Simulation summary

We ran PBEsol+SOC on Co5Ga in C2/m and found that its total magnetic moment is 7.12 μB/formula unit.
When Heusler Pd2ZrSn is calculated with r2SCAN, the total magnetic moment is 0.00 μB/formula unit.
We ran r2SCAN+rVV10 on Tl2Cu2MgO4 in I4/mmm, no. 139 and found that its total magnetic moment is 0.00 μB/formula unit.
When CaGe in Cmcm, no. 63 is calculated with r2SCAN, the total magnetic moment is 0.00 μB/formula unit.
When CuMnPO5 in P-1, no. 2 is calculated with HLE16 (remark: another spin order may be lower), the total magnetic moment is 1.00 μB/formula unit.
We ran r2SCAN on MnCoP6 in C2/m, no. 12 and found that its total magnetic moment is 1.95 μB/formula unit.
We ran r2SCAN on Cu7GaAl6O14 in C2/m and found that its total magnetic moment is 0.00 μB/formula unit.
When MnTiO4 in Cmmm, no. 65 is calculated with r2SCANh, the total magnetic moment is 0.00 μB/formula unit.